First-principles data

With DFT-r2SCAN, we obtain for Al2 O6 Pb1 Sn1 (Amm2) a unit cell volume of 226.0 Å³, a number of formula units Z of 2 and a volume per atom of 11.30 Å³. With HSE06+D3, we obtain for As1 C2 F13 S1 (P2_1/c) a unit cell volume of 955.4 Å³ and a number of formula units Z of 4. Calculations on Cd2 Cs4 Ge1 Si1 Te8 (Cc) with r2SCAN+rVV10 yield a unit cell volume of 2612 Å³ and a number of formula units Z of 4. With MACE-MPA-0 (machine-learned potential), we obtain for ordered Ag2Si0.5Ge0.5Se3 (Cm) a unit cell volume (24 atoms) of 628.9 Å³. With PET-OMat-S (machine-learned potential), we obtain for Nb3Ir (Pm-3n) a unit cell volume (Z = 2) of 138.7 Å³. With DFT-PBEsol, we obtain for InAl2As3 (Imm2) a unit cell volume of 294.1 Å³ and a number of formula units Z of 2. With GFN1-xTB (tight binding), we obtain for C5 Ge5 Si6 (Cm) a unit cell volume (Z = 2) of 499.8 Å³ and a volume per atom of 15.62 Å³. With TM, we obtain for Al2 Ga1 Ge1 La2 (P-6m2) a unit cell volume (6 atoms) of 140.0 Å³ and a volume per atom of 23.34 Å³.